Computed values

| compound | symmetry | theory | result |
|---|---|---|---|
| InRb3Cs2Br6 | C2/m | HSE06 | calculated Eg^dir 4.17 eV; calculated band gap with SOC 4.04 eV |
| NiNa2H6 | Fm-3m | HSE06 | calculated Eg^dir 4.89 eV; calculated band gap with SOC 4.11 eV |
| Cd2SiAs4 | Pnma | HSE06 | calculated Eg^dir 1.15 eV |
| Ba3(PO4)2 | R-3m | r²SCAN+rVV10 | net magnetic moment μ 0.0 μ_B/atom |